First-principles data

r²SCAN+rVV10 gives La3CI5 (P-1) a NN C–C separation of 1.40 Å, a minimum La–C interatomic distance of 2.37 Å and a minimum La–I interatomic distance of 3.13 Å.
r2SCAN predicts that LiCm₂OsO₆ (P2₁/c, #14) has a minimum Os–O interatomic distance of 1.97 Å, a minimum Li–O interatomic distance of 2.05 Å and a shortest Cm–O bond length of 2.32 Å.